r²SCAN predicts that InNi3 [Pmmn] has a resistivity × MFP, worst axis of 16.4 ×10⁻¹⁶ Ω m².

r²SCAN gives In3Mg [P4/mmm] a resistivity × MFP, worst axis of 10.8 ×10⁻¹⁶ Ω m².

r²SCAN predicts that Nb5PbSe8 [C2/m] has a resistivity × MFP, worst axis of 188 ×10⁻¹⁶ Ω m² and a current spin polarization of 12 %.

r²SCAN gives Al3Rh2Ru [P4/mmm] a resistivity × MFP, worst axis of 19.3 ×10⁻¹⁶ Ω m².

r²SCAN gives CoHf4 [I4/m] a resistivity × MFP, worst axis of 17.0 ×10⁻¹⁶ Ω m² and a current spin polarization of 8 %.

r²SCAN predicts that Sn2YZn [P4/nmm] has a resistivity × MFP, worst axis of 23.6 ×10⁻¹⁶ Ω m².

r2SCAN+rVV10 predicts that L11 AgSbTe2 has a resistivity × MFP, worst axis of 38.3 ×10⁻¹⁶ Ω m².

r²SCAN predicts that FeV3 [P4/mmm] has a resistivity × MFP, worst axis of 10.3 ×10⁻¹⁶ Ω m² and a current spin polarization of -6 %.